## CrHf2CN2 (P3m1)
DFT-PBEsol results
conventional cell volume: 64.08 Å³
number of formula units Z: 1

## SrNi2B2N (I4/mmm)
DFT-HSE06 results
conventional cell volume: 134.2 Å³
number of atoms in the cell: 12
volume per atom: 11.18 Å³

## TaPd4Pt (C2/m)
DFT-r2SCAN results
conventional cell volume: 182.2 Å³
number of atoms in the cell: 12

## Y6P2Sb3As (Cm)
DFT-r2SCAN results
conventional cell volume: 637.2 Å³
number of formula units Z: 2

## Hf5Ga (Cmmm)
DFT-PBEsol results
conventional cell volume: 241.3 Å³
number of atoms in the cell: 12

## BiMn3(IO3)(SeO3)7 (P1)
DFT-r2SCAN results
conventional cell volume: 557.3 Å³
number of atoms in the cell: 36

## Ti2InN MAX phase
PET-MAD-S 1.6 (machine-learned potential) results
conventional cell volume (Z = 2): 115.3 Å³

## La2CoCu3Si4 (P4_2/nnm)
DFT-r2SCAN results
conventional cell volume: 337.6 Å³
number of formula units Z: 2
volume per atom: 16.88 Å³

## MoPt3 (P4/mmm)
EAM (force field) results
conventional cell volume (Z = 1): 61.05 Å³

## Y2AuPd (Fm-3m)
PET-MAD-S 1.6 (machine-learned potential) results
conventional cell volume (Z = 4): 356.9 Å³

## Hf2Zn (I4/mmm)
DFT-PBE results
conventional cell volume: 118.8 Å³
number of atoms in the cell: 6

## Rb2AgBiCl6 (I4/m)
r²SCAN+rVV10 results
conventional cell volume: 587.4 Å³
number of formula units Z: 2

## Th2AsN2 (P-3m1)
r²SCAN+rVV10 results
conventional cell volume: 102.8 Å³
number of formula units Z: 1

## La4Pd12Ge (Im-3m)
DFT-r2SCAN results
conventional cell volume: 637.5 Å³
number of formula units Z: 2

## CoSeO3·H2O (P21)
r²SCAN+U results
conventional cell volume: 186.7 Å³
number of atoms in the cell: 16
volume per atom: 11.67 Å³

## ZrNi2Sn (P6_3/mmc)
MACE-MPA-0 (machine-learned potential) results
conventional cell volume: 128.5 Å³
number of atoms in the cell: 8
volume per atom: 16.06 Å³

## cubic CsPbBr3 (Pm-3m)
DFT-PBE results
conventional cell volume (Z = 1): 217.0 Å³
volume per atom: 43.41 Å³

## Ba3ZrSn2O9 (Cmmm)
rigid-ion Morse (force field) results
conventional cell volume (Z = 2): 428.7 Å³

## BaMg6In2 (P4/mmm)
DFT-r2SCAN results
conventional cell volume (Z = 1): 240.1 Å³

## KMoO(PO4)Cl (P4/nmm)
r²SCAN+U results
conventional cell volume: 306.7 Å³
number of formula units Z: 2
volume per atom: 17.04 Å³

## P2N7H12Br (P-1)
r²SCAN+rVV10 results
conventional cell volume: 427.2 Å³
number of formula units Z: 2

## ZrTi3O8 (Cmmm)
DFT-PBE results
conventional cell volume: 269.9 Å³
number of formula units Z: 2

## BaMgAu (P-62m)
DFT-r2SCAN results
conventional cell volume (Z = 3): 266.3 Å³

## Sr2Pb6La4V5S22 (P-1)
r²SCAN+rVV10 results
conventional cell volume (Z = 2): 1773 Å³

## Al5In3P2As2Sb4 (Cm)
DFT-PBE results
conventional cell volume: 906.3 Å³
number of atoms in the cell: 32
volume per atom: 28.32 Å³

## Na4CrSe2Br3 (P6_3/mmc)
r²SCAN+rVV10 results
conventional cell volume (Z = 2): 459.8 Å³

## PaCu4Al8 (I4/mmm)
DFT-r2SCAN results
conventional cell volume (26 atoms): 392.6 Å³

## NbCoGa5 (P4/mmm)
BEEF-vdW results
conventional cell volume: 111.8 Å³
number of formula units Z: 1

## ZrTiV10 (C2/m)
WC results
conventional cell volume: 337.9 Å³
number of formula units Z: 2
volume per atom: 14.08 Å³

## LaNi2Si2 (I4/mmm)
rSCAN results
conventional cell volume: 162.0 Å³
number of atoms in the cell: 10

## Sc2PBr (P4/mmm)
PET-MAD-S 1.6 (machine-learned potential) results
conventional cell volume (4 atoms): 74.65 Å³
volume per atom: 18.66 Å³

## Ga6P2NAs3 (P31m)
DFT-r2SCAN results
conventional cell volume: 235.7 Å³
number of formula units Z: 1